Within r2SCAN meta-GGA, rhombohedral SbAl2B2As5 [#160] is found to have a unit-cell volume (hexagonal axes) of 617.4 Å³ and a number of formula units Z of 3.
Within SevenNet-0 (machine-learned potential), tetragonal Ru4Zn3Sn [#139] is found to have a volume of the conventional unit cell (Z = 2) of 235.3 Å³ and a volume per atom of 14.71 Å³.